Computed values

Crystal  Symmetry  Case  Functional  Remark  E_surf [J/m²]
TiSi₁₅C₁₆  No. 217  (211)-oriented surface  r2SCAN  may be polar  3.6
ZrRh₄Ir  No. 65  (111)-oriented surface  r2SCAN  -  2.5
La3SbO7  Cmcm  (100) surface, ending in La over 3 O  r2SCAN  -  1.4
Ag₆SiO₄(SO₄)  No. 141  (112)-oriented surface  r2SCAN  -  0.6
Ag₁₆BiGa₇B₈S₃₂  No. 82  (102)-oriented surface  r2SCAN  -  0.4
YPd5Ga2  I4/mmm  (114) surface, ending in 2 Pd over YPdGa2  r2SCAN  -  1.4
Zr₅₄Os₁₇  No. 71  (010)-oriented surface  r2SCAN  -  1.9
Ga2AsSb  Pmn21  (010) surface, 16.7 Å film  SevenNet-l3i5+D3(BJ) (machine-learned potential)  -  0.6
Y2Rh2Si  C2/c  (100) surface  r2SCAN  -  1.4
LiBa₂N  No. 137  (110)-oriented surface, terminated by Ba over N  r²SCAN+rVV10  -  0.3
Bi2Ti2O7  Ima2  (011) surface  r2SCAN  -  0.8
IrP₂  No. 14  (100)-oriented surface, terminated by P over Ir  r2SCAN  -  1.4
Bi₂IrO₆  No. 7  (010)-oriented surface, terminated by O over O and O  r2SCAN  -  0.8
wurtzite AlP  No. 186  (112̄0)-oriented surface, terminated by AlP over AlP  r2SCAN  -  0.9
W₃MnSi₈  No. 123  (211)-oriented surface  r2SCAN  -  2.2
SrPtO₃  No. 148  (112̄0)-oriented surface, slab thickness = 8.3 Å  HSEsol+SOC  doubtful: it includes the strain energy of another functional's geometry  1.2
MgGeAs₂  No. 122  (102)-oriented surface  PBEsol  -  0.7
Co₂Sn₃  No. 194  (0001)-oriented surface, slab thickness = 6.3 Å  PBEsol  -  0.8
MgZr2Be2  P4/mbm  (001) surface  r2SCAN  -  1.8
Pb₁₆PdZr₁₅O₄₈  No. 146  (011̄2)-oriented surface  r2SCAN  -  0.9
SrAuBi  No. 186  (112̄0)-oriented surface, slab thickness = 7.2 Å  PBEsol  -  0.7
La₆Ge₂Te₃Se  No. 12  (112̄)-oriented surface, terminated by La₆Ge₂Te₃Se over La₆Ge₂Te₃Se  r²SCAN+rVV10  -  0.7
Sr₂AgCuO₄  No. 123  (111)-oriented surface, terminated by O over Sr₂AgCuO₂  r2SCAN  -  0.9
LiNbO3-type FeScO₃  No. 161  (101̄4)-oriented surface  r²SCAN+U  -  1.5
MnP-type NiGe  -  (101)-oriented surface, spin-unpolarized  r²SCAN+rVV10  -  1.8
Ag₃PO₄  No. 121  (110)-oriented surface, terminated by a half layer of Ag over O  r2SCAN  -  0.5
GdPdSb  No. 186  (101̄0)-oriented surface, terminated by a half layer of Gd over PdSb  r2SCAN  -  1.4
Fe₅PtPd₄  No. 123  (110)-oriented surface, slab thickness = 7.6 Å  HSE06  doubtful: it includes the strain energy of another functional's geometry  1.6
LaPtGa₃  No. 107  (100)-oriented surface, slab thickness = 4.3 Å  HSE06  doubtful: it includes the strain energy of another functional's geometry  1.2
YAsP₄  No. 11  (100)-oriented surface, terminated by Y over As  r2SCAN  -  0.8
Sr3Ga8  Immm  (010) surface  r2SCAN  -  0.9
Hf₂Zr₃P₂Te₄  No. 166  (0001)-oriented surface, terminated by Te over Hf  r²SCAN+rVV10  -  0.2